First-principles data

Ba6STeSe4 (C2/m, monoclinic)
functional: PET-MAD-S 1.6 (machine-learned potential)
unit-cell volume (Z = 2): 888.3 Å³

LiScTe2 (R-3m, rhombohedral)
functional: PBEsol
unit-cell volume (hexagonal axes, Z = 3): 299.8 Å³
volume per atom: 24.98 Å³

ordered SnS0.5Se1.5 (P3m1, trigonal)
functional: PBE+D3(BJ)
unit-cell volume (6 atoms): 148.8 Å³

WTiSi2 (P2_1/m, monoclinic)
functional: PET-OMat-S (machine-learned potential)
unit-cell volume: 116.1 Å³
number of atoms in the cell: 8

MgCd3SeTe3 (Pm, monoclinic)
functional: PET-OMAD-S+D3(BJ) (machine-learned potential)
unit-cell volume: 249.2 Å³
number of formula units Z: 1

Ni4Pt (Imma, orthorhombic)
functional: r2SCAN
unit-cell volume: 233.4 Å³
number of atoms in the cell: 20
volume per atom: 11.67 Å³

MoAl3 (I4/mmm, tetragonal)
functional: r2SCAN
unit-cell volume: 119.2 Å³
number of formula units Z: 2

Ta3WAl12 (Immm, orthorhombic)
functional: PBEsol
unit-cell volume (32 atoms): 492.9 Å³

Na2BF5 (I41/amd)
functional: PBEsol
unit-cell volume (32 atoms): 437.1 Å³
volume per atom: 13.66 Å³

ordered K1.5Na0.5PuO3 (C2/m, monoclinic)
functional: r2SCAN
unit-cell volume (24 atoms): 393.1 Å³

diamond cubic tin
functional: PBEsol
unit-cell volume: 279.3 Å³
number of atoms in the cell: 8
volume per atom: 34.92 Å³

scandium antimonide (P6_3/mmc, hexagonal)
functional: HSEsol
unit-cell volume (4 atoms): 100.5 Å³

ordered Mg0.5Hg0.25Zn0.25S (R3m, rhombohedral)
functional: PBEsol
unit-cell volume (hexagonal axes): 537.3 Å³
number of atoms in the cell: 24

RaYbF5 (C2/c)
functional: r2SCAN
unit-cell volume: 431.2 Å³
number of atoms in the cell: 28
volume per atom: 15.40 Å³

Mg2MnWO6 (R3, rhombohedral)
functional: r²SCAN+rVV10
unit-cell volume (hexagonal axes, Z = 3): 320.4 Å³

Co2AgAl3 (P4/mmm, tetragonal)
functional: r2SCAN
unit-cell volume (Z = 1): 77.49 Å³

CsYHgSe3 (Cmcm, orthorhombic)
functional: r2SCAN
unit-cell volume: 767.6 Å³
number of atoms in the cell: 24

CsSnSb (P3m1)
functional: HSE06
unit-cell volume: 124.7 Å³
number of atoms in the cell: 3
volume per atom: 41.58 Å³

Ca2CdIn (P4/mmm, tetragonal)
functional: r²SCAN-L
unit-cell volume: 112.0 Å³
number of atoms in the cell: 4
volume per atom: 28.00 Å³

BaAg2SiSe4 (I222)
functional: PBEsol
unit-cell volume: 404.2 Å³
number of formula units Z: 2

HfIn3N4 (Pm-3m, cubic)
functional: MACE-MPA-0 (machine-learned potential)
unit-cell volume (Z = 1): 103.3 Å³

PdGaCl6 (P-1)
functional: r2SCAN
unit-cell volume (8 atoms): 172.7 Å³
volume per atom: 21.59 Å³

InF (P4/nmm)
functional: r²SCAN+rVV10
unit-cell volume (Z = 2): 75.10 Å³

LaYAl2 (Fm-3m)
functional: r2SCAN
unit-cell volume (Z = 4): 407.7 Å³
volume per atom: 25.48 Å³

Ge3As4 (P63/m)
functional: PET-MAD-S 1.6 (machine-learned potential)
unit-cell volume: 378.8 Å³
number of formula units Z: 2
volume per atom: 27.06 Å³

Zn2Ta3O5N3 (Cmc2_1, orthorhombic)
functional: PBEsol
unit-cell volume: 613.6 Å³
number of formula units Z: 4

CdZn4Te5 (I-4)
functional: r2SCAN
unit-cell volume: 595.7 Å³
number of formula units Z: 2
volume per atom: 29.78 Å³

defect chalcopyrite mercury gallium selenide
functional: rev-vdW-DF2
unit-cell volume (Z = 2): 364.7 Å³

ordered In0.5Ga0.5S (P-6m2, hexagonal)
functional: LDA
unit-cell volume (8 atoms): 182.7 Å³

NbNiSi (F-43m, cubic)
functional: LDA
unit-cell volume: 173.7 Å³
number of atoms in the cell: 12

In2AlAsSb2 (Imm2)
functional: LDA
unit-cell volume (Z = 2): 355.4 Å³
volume per atom: 29.62 Å³

ordered SrZr0.5Hf0.5O3 (Pmm2, orthorhombic)
functional: SevenNet-0+D3(BJ) (machine-learned potential)
unit-cell volume: 143.2 Å³
number of atoms in the cell: 10